First-principles data

Within r²SCAN, monoclinic scandium oxyfluoride (temperature: 300) is found to have a lattice thermal conductivity along the most conductive direction at 300 K (BTE, r2SCAN) of 9.39 W/m·K, a mean κ_lat at 300 K with no phonon–isotope scattering (r2SCAN phonon BTE) of 8.03 W/m·K, a 4ph scattering rate Γ_4ph normalised by the total rate for heat-carrying modes at 300 K (BTE with r2SCAN force constants) of 7.4 %, a mean free path above which phonons carry half of the heat at 300 K (Boltzmann transport, r²SCAN) of 10.1 nm, a lattice thermal conductivity κa at 300 K from r2SCAN BTE calculations of 6.48 W/m·K and a lattice contribution to the thermal conductivity along b at 300 K (Boltzmann transport, r2SCAN meta-GGA) of 8.23 W/m·K.

Within HSE06, Zr4Pd5In (P4/mmm) (+2% uniaxial strain along [110], other dimensions held) is found to have a density of states N(E) averaged over approximately EF ± 0.2 eV of 0.653 states/eV per atom, a strain-induced change in total energy of 4.108 meV atom⁻¹ and a longitudinal stress in uniaxial tension (+) or compression (−) of 3.512 GPa.